First-principles data

When Cu2ZnGeS4 (I-42m) is measured, the band gap is 2.25 eV (stannite, 300 K, direct) and the density is 4.354 g/cm³ (stannite, 300 K, X-ray).
Task: estimate the HSE06 hybrid DFT result for stannite Cu2ZnGeS4 in I-42m.
Answer: calculated smallest valence-to-conduction band separation at the same k-point 1.71 eV, ρ 4.32 g/cm3 and E_hull (compound itself excluded from the hull) 6 meV atom⁻¹

Q: What does r2SCAN meta-GGA give for LiMg2Rh2Sb in Amm2?
A: The ρ is 6.51 g/cm3, the E_hull (compound itself excluded from the hull) is 194 meV atom⁻¹, the atomisation energy per atom is 3.53 eV atom⁻¹ and the density of states at the Fermi level is 0.41 per eV per atom.

Task: estimate the r2SCAN meta-GGA result for BiCsMg in P4/nmm (temperature: 300, doping: 20).
Answer: Fermi surface complexity factor at 300 K for an electron concentration of 10²⁰ cm⁻³ 1.7, ratio of the maximum n-type power factor along the best axis to the worst-axis power factor at the same carrier concentration and 300 K 3.2, p-type Nv*K* at 300 K and a carrier density of 10²⁰ cm⁻³ 1.2 and p-type power factor anisotropy at 300 K (best-axis peak over worst-axis value at the same doping) 11.8

Task: estimate the r²SCAN+rVV10 result for elpasolite Cs2LiYCl6 in Fm-3m.
Answer: static dielectric constant 8.3